Calculated properties

At the DFT (r2SCAN) level, NbWFe₄ [F-43m] shows a V_zz at the Nb nucleus of 0.00 ×10²¹ V/m², a V_zz at the W nucleus of 0.00 ×10²¹ V/m², a V_zz at the Fe nucleus of -3.56 ×10²¹ V/m² and an asymmetry parameter of the electric field gradient at Fe of 0.00.
According to DFT (r2SCAN), Ba₂ZnGa₃Ge₄ [P-4m2] has a V_zz at the Ba nucleus of 1.38 ×10²¹ V/m², an asymmetry parameter of the electric field gradient at Ba of 0.11, a Ba quadrupolar coupling magnitude of 7.90 MHz, a position of the highest-frequency peak in the barium NQR spectrum of 3.96 MHz, a V_zz at the Zn nucleus of -0.08 ×10²¹ V/m² and an asymmetry parameter of the electric field gradient at Zn of 0.00.
According to DFT (r2SCAN), SrRuZn₃ [C2/m] has a V_zz at the Sr nucleus of 5.99 ×10²¹ V/m², an asymmetry parameter of the electric field gradient at Sr of 0.01, a Sr quadrupolar coupling magnitude of 44.2 MHz, a position of the highest-frequency peak in the strontium NQR spectrum of 7.36 MHz, a V_zz at the Ru nucleus of 3.81 ×10²¹ V/m² and an asymmetry parameter of the electric field gradient at Ru of 0.81.
According to DFT (r2SCAN), Ba₃SrPa₂O₉ [C2] has a V_zz at the Sr nucleus of -3.84 ×10²¹ V/m², an asymmetry parameter of the electric field gradient at Sr of 0.78, a Sr quadrupolar coupling magnitude of 28.3 MHz, a position of the highest-frequency peak in the strontium NQR spectrum of 4.48 MHz, a V_zz at the Pa nucleus of 13.7 ×10²¹ V/m² and an asymmetry parameter of the electric field gradient at Pa of 0.85.
At the DFT (r2SCAN) level, Sr₂Ru₂Ge₂N [C2/m] shows a V_zz at the N nucleus of -2.96 ×10²¹ V/m², an asymmetry parameter of the electric field gradient at N of 0.61, a N quadrupolar coupling magnitude of 1.46 MHz and a position of the highest-frequency peak in the nitrogen NQR spectrum of 1.32 MHz.
At the r2SCAN+rVV10 level, LaAgSb [P6₃/mmc] shows a V_zz at the Ag nucleus of -4.68 ×10²¹ V/m², an asymmetry parameter of the electric field gradient at Ag of 0.00, a V_zz at the Sb nucleus of -8.51 ×10²¹ V/m², an asymmetry parameter of the electric field gradient at Sb of 0.00, a Sb quadrupolar coupling magnitude of 112 MHz and a position of the highest-frequency peak in the antimony NQR spectrum of 33.5 MHz.
At the DFT (r2SCAN) level, La2MnPt9 [P4/mmm] shows a V_zz at the La nucleus of -1.86 ×10²¹ V/m², an asymmetry parameter of the electric field gradient at La of 0.00, a La quadrupolar coupling magnitude of 9.24 MHz and a position of the highest-frequency peak in the lanthanum NQR spectrum of 1.98 MHz.
According to DFT (r2SCAN), Sr₂MgAg₃As₄ [P-4m2] has a V_zz at the Sr nucleus of 1.32 ×10²¹ V/m², an asymmetry parameter of the electric field gradient at Sr of 0.12, a Sr quadrupolar coupling magnitude of 9.76 MHz, a position of the highest-frequency peak in the strontium NQR spectrum of 1.63 MHz, a V_zz at the Mg nucleus of -0.12 ×10²¹ V/m² and an asymmetry parameter of the electric field gradient at Mg of 0.00.
At the DFT (r2SCAN) level, Cu₂Zn₃Ga [C2/m] shows a V_zz at the Ga nucleus of 6.78 ×10²¹ V/m², an asymmetry parameter of the electric field gradient at Ga of 0.58, a Ga quadrupolar coupling magnitude of 28.0 MHz and a position of the highest-frequency peak in the gallium NQR spectrum of 14.8 MHz.
At the DFT (r2SCAN) level, GaF₃ [Pm-3m] shows a V_zz at the Ga nucleus of 0.00 ×10²¹ V/m², a V_zz at the F nucleus of 16.8 ×10²¹ V/m² and an asymmetry parameter of the electric field gradient at F of 0.00.
According to r2SCAN+U, Ni₂Fe₃W(PO₄)₆ [R3] has a V_zz at the W nucleus of -34.3 ×10²¹ V/m² and an asymmetry parameter of the electric field gradient at W of 0.00.
According to DFT (r2SCAN), KFeVS3 [P21/m] has a V_zz at the K nucleus of -1.69 ×10²¹ V/m², an asymmetry parameter of the electric field gradient at K of 0.03, a K quadrupolar coupling magnitude of 2.46 MHz, a position of the highest-frequency peak in the potassium NQR spectrum of 1.23 MHz, a V_zz at the Fe nucleus of -8.83 ×10²¹ V/m² and an asymmetry parameter of the electric field gradient at Fe of 0.48.
According to DFT (r2SCAN), Sr₃Sn₂O₇ [I4/mmm] has a V_zz at the Sn nucleus of -3.69 ×10²¹ V/m² and an asymmetry parameter of the electric field gradient at Sn of 0.00.
According to DFT (r2SCAN), Ca₃Mg₇Zn₂ [R-3m] has a V_zz at the Zn nucleus of -3.51 ×10²¹ V/m², an asymmetry parameter of the electric field gradient at Zn of 0.00, a Zn quadrupolar coupling magnitude of 10.4 MHz and a position of the highest-frequency peak in the zinc NQR spectrum of 3.11 MHz.
At the DFT (r2SCAN) level, Ca₂Au₃Sn [Pmm2] shows a V_zz at the Sn nucleus of 21.3 ×10²¹ V/m² and an asymmetry parameter of the electric field gradient at Sn of 0.26.
At the r2SCAN+U level, Pb₂CoTeO₆ [R-3] shows a V_zz at the Te nucleus of 0.191 ×10²¹ V/m², an asymmetry parameter of the electric field gradient at Te of 0.72, a V_zz at the O nucleus of 11.2 ×10²¹ V/m², an asymmetry parameter of the electric field gradient at O of 0.03, an O quadrupolar coupling magnitude of 6.92 MHz and a position of the highest-frequency peak in the oxygen NQR spectrum of 2.08 MHz.
According to DFT (r2SCAN), Mg2ZnO3 [Cmc21] has a V_zz at the Mg nucleus of 0.41 ×10²¹ V/m², an asymmetry parameter of the electric field gradient at Mg of 0.15, a Mg quadrupolar coupling magnitude of 1.98 MHz, a position of the highest-frequency peak in the magnesium NQR spectrum of 0.592 MHz, a V_zz at the Zn nucleus of 1.19 ×10²¹ V/m² and an asymmetry parameter of the electric field gradient at Zn of 0.05.
According to DFT (r2SCAN), CaNiRuP₂ [I-4m2] has a V_zz at the Ca nucleus of -0.87 ×10²¹ V/m², an asymmetry parameter of the electric field gradient at Ca of 0.00, a Ca quadrupolar coupling magnitude of 0.855 MHz, a position of the highest-frequency peak in the calcium NQR spectrum of 0.183 MHz, a V_zz at the Ni nucleus of -1.50 ×10²¹ V/m² and an asymmetry parameter of the electric field gradient at Ni of 0.00.
According to DFT (r2SCAN), HfTiNi2Cu2Al2 [P-4m2] has a V_zz at the Hf nucleus of -3.27 ×10²¹ V/m², an asymmetry parameter of the electric field gradient at Hf of 0.00, a Hf quadrupolar coupling magnitude of 266 MHz, a position of the highest-frequency peak in the hafnium NQR spectrum of 57.0 MHz, a V_zz at the Ti nucleus of 0.86 ×10²¹ V/m² and an asymmetry parameter of the electric field gradient at Ti of 0.00.
At the r2SCAN+rVV10 level, Rb₂MnSiTe₄ [I-42m] shows a V_zz at the Rb nucleus of 5.70 ×10²¹ V/m², an asymmetry parameter of the electric field gradient at Rb of 0.32, a Rb quadrupolar coupling magnitude of 18.4 MHz, a position of the highest-frequency peak in the rubidium NQR spectrum of 9.36 MHz, a V_zz at the Mn nucleus of -2.29 ×10²¹ V/m² and an asymmetry parameter of the electric field gradient at Mn of 0.00.
According to r2SCAN+rVV10, NaTlAc₂Te₄ [P2/m] has a V_zz at the Na nucleus of 0.032 ×10²¹ V/m², an asymmetry parameter of the electric field gradient at Na of 0.77, a Na quadrupolar coupling magnitude of 0.082 MHz, a position of the highest-frequency peak in the sodium NQR spectrum of 0.045 MHz, a V_zz at the Tl nucleus of -0.47 ×10²¹ V/m² and an asymmetry parameter of the electric field gradient at Tl of 0.17.
According to r2SCAN+rVV10, LiTl₂ZnCl₅ [Cmc2₁] has a V_zz at the Li nucleus of 0.059 ×10²¹ V/m², an asymmetry parameter of the electric field gradient at Li of 0.45, a Li quadrupolar coupling magnitude of 0.057 MHz, a position of the highest-frequency peak in the lithium NQR spectrum of 0.030 MHz, a V_zz at the Zn nucleus of -2.32 ×10²¹ V/m² and an asymmetry parameter of the electric field gradient at Zn of 0.39.
At the DFT (r2SCAN) level, Nb₄SnC₂Te [P-6m2] shows a V_zz at the Sn nucleus of -26.9 ×10²¹ V/m², an asymmetry parameter of the electric field gradient at Sn of 0.00, a V_zz at the C nucleus of 0.14 ×10²¹ V/m², an asymmetry parameter of the electric field gradient at C of 0.00, a V_zz at the Te nucleus of 9.14 ×10²¹ V/m² and an asymmetry parameter of the electric field gradient at Te of 0.00.
According to r2SCAN+rVV10, RbLaHg₂Br₈ [P-1] has a V_zz at the Rb nucleus of -2.80 ×10²¹ V/m², an asymmetry parameter of the electric field gradient at Rb of 0.50, a Rb quadrupolar coupling magnitude of 9.04 MHz, a position of the highest-frequency peak in the rubidium NQR spectrum of 4.71 MHz, a V_zz at the La nucleus of -6.21 ×10²¹ V/m² and an asymmetry parameter of the electric field gradient at La of 0.42.
According to r2SCAN+rVV10, Ba₄TeAt₄ [C2/m] has a V_zz at the Te nucleus of 1.22 ×10²¹ V/m² and an asymmetry parameter of the electric field gradient at Te of 0.09.
According to DFT (r2SCAN), ScFe₂P₂ [I4/mmm] has a V_zz at the Sc nucleus of -1.88 ×10²¹ V/m², an asymmetry parameter of the electric field gradient at Sc of 0.00, a Sc quadrupolar coupling magnitude of 9.99 MHz, a position of the highest-frequency peak in the scandium NQR spectrum of 2.14 MHz, a V_zz at the Fe nucleus of -0.70 ×10²¹ V/m² and an asymmetry parameter of the electric field gradient at Fe of 0.00.
According to DFT (r2SCAN), Y₄MgFe [C2/m] has a V_zz at the Mg nucleus of -0.22 ×10²¹ V/m², an asymmetry parameter of the electric field gradient at Mg of 0.52, a Mg quadrupolar coupling magnitude of 1.06 MHz, a position of the highest-frequency peak in the magnesium NQR spectrum of 0.304 MHz, a V_zz at the Fe nucleus of 1.75 ×10²¹ V/m² and an asymmetry parameter of the electric field gradient at Fe of 0.22.
According to DFT (r2SCAN), LaY₂Ni [P4/mmm] has a V_zz at the La nucleus of -12.5 ×10²¹ V/m², an asymmetry parameter of the electric field gradient at La of 0.00, a La quadrupolar coupling magnitude of 62.0 MHz, a position of the highest-frequency peak in the lanthanum NQR spectrum of 13.3 MHz, a V_zz at the Y nucleus of -0.02 ×10²¹ V/m² and a V_zz at the Ni nucleus of 1.77 ×10²¹ V/m².
At the r2SCAN+rVV10 level, La₅Te₅S₂ [C2/m] shows a V_zz at the S nucleus of -1.68 ×10²¹ V/m², an asymmetry parameter of the electric field gradient at S of 0.56, a S quadrupolar coupling magnitude of 2.83 MHz and a position of the highest-frequency peak in the sulfur NQR spectrum of 1.48 MHz.
At the r2SCAN+rVV10 level, C17H15BrO2 [P21] shows a V_zz at the Br nucleus of 73.3 ×10²¹ V/m², an asymmetry parameter of the electric field gradient at Br of 0.08, a Br quadrupolar coupling magnitude of 547 MHz and a position of the highest-frequency peak in the bromine NQR spectrum of 274 MHz.
At the DFT (r2SCAN) level, L12 LiAu₃ shows a V_zz at the Li nucleus of 0.00 ×10²¹ V/m².
According to DFT (r2SCAN), LaYGa2 [P4/mmm] has a V_zz at the La nucleus of -5.00 ×10²¹ V/m², an asymmetry parameter of the electric field gradient at La of 0.00, a La quadrupolar coupling magnitude of 24.9 MHz, a position of the highest-frequency peak in the lanthanum NQR spectrum of 5.34 MHz, a V_zz at the Y nucleus of 2.51 ×10²¹ V/m² and an asymmetry parameter of the electric field gradient at Y of 0.00.